First-principles data

Compound & Symmetry & Theory & Remark & Magnetic moment [μB per formula unit] \\
\hline
LuSn$_{2}$NbO$_{6}$ & #146 & DFT-r2SCAN & - & 0.00 \\
In$_{2}$GaVO$_{6}$ & #187 & DFT-r2SCAN & the magnetic order is undecided & 2.0 \\
Y$_{2}$Se$_{3}$ & #166 & DFT-PBE & - & 0.00 \\
BaSrFeBiO$_{6}$ & #216 & revTPSS & not the ground state & 2.94 \\